Computed values

[SCAN] Sr2CaO3 (space group P-3m1): conventional cell volume = 95.90 Å³, number of formula units Z = 1
[SCAN+rVV10] Cs3FeO4 (space group I4/mmm): conventional cell volume = 353.9 Å³, number of formula units Z = 2, volume per atom = 22.12 Å³
[PBE+D3(BJ)] ClNSnSr (space group #160): conventional cell volume (hexagonal axes) = 271.8 Å³, number of atoms in the cell = 12
[mBEEF] H2HfSe (space group #160): conventional cell volume (hexagonal axes, 12 atoms) = 141.4 Å³
[GGA-PBEsol] C3HfMoTi (space group #166): conventional cell volume (hexagonal axes) = 383.8 Å³, number of atoms in the cell = 36
[TPSS] MgV2B6 (space group P6/mmm): conventional cell volume = 73.36 Å³, number of atoms in the cell = 9
[r²SCAN] Al3H2Lu3Ni3 (space group #189): conventional cell volume = 156.8 Å³, number of formula units Z = 1
[MACE-MPA-0 (machine-learned potential)] Ta3CN2 (space group P-6m2): conventional cell volume (Z = 2) = 132.1 Å³, volume per atom = 11.01 Å³
[PET-MAD-S 1.6 (machine-learned potential)] ordered BeAg2Si0.5Ge0.5Se4 (space group #38): conventional cell volume = 726.5 Å³, number of atoms in the cell = 32
[r2SCAN+rVV10] Br6KRuTl2 (space group #148): conventional cell volume (hexagonal axes) = 956.4 Å³, number of atoms in the cell = 30
[GGA-PBEsol] SrInGaSe4 (space group I222): conventional cell volume (Z = 2) = 379.1 Å³
[r2SCAN+rVV10] NbTe2 (space group #194): conventional cell volume = 167.1 Å³, number of atoms in the cell = 6